Calculated properties

Q: What does r²SCAN+U give for Ag3Ni3PtO8 [C2/m]?
A: The bulk modulus B0 is 119 GPa.